{"formula": "Zr6PtGa", "sg": "#123", "case": "(112) face, slab: large", "xc": "r²SCAN", "meta-GGA (r2SCAN) adsorption energy for *H [eV]": -1.29, "ΔE_ads(OH) at the r²SCAN level [eV]": -2.909, "E_ads(H) − E_ads(OH) (r²SCAN) [eV]": 1.61}
{"formula": "Nb4VSe8", "sg": "#194", "case": "(0001) face", "xc": "r²SCAN", "meta-GGA (r2SCAN) adsorption energy for *H [eV]": -0.15, "ΔE_ads(OH) at the r²SCAN level [eV]": -1.772, "E_ads(H) − E_ads(OH) (r²SCAN) [eV]": 1.62}